Crystal & Symmetry & Theory & Result \\
\hline
V & No. 229 & r2SCAN meta-GGA & volume of the unit cell 26.63 Å³; number of atoms in the cell 2; volume per atom 13.32 Å³ \\
sperrylite (PtAs2) & - & HSE06 hybrid DFT & volume of the unit cell (12 atoms) 213.4 Å³; volume per atom 17.78 Å³ \\
rock-salt TbTe & - & DFT (PBE) & volume of the unit cell (8 atoms) 236.2 Å³; volume per atom 29.53 Å³ \\
wurtzite CdO & - & SevenNet-l3i5 (machine-learned potential) & volume of the unit cell (Z = 2) 68.45 Å³ \\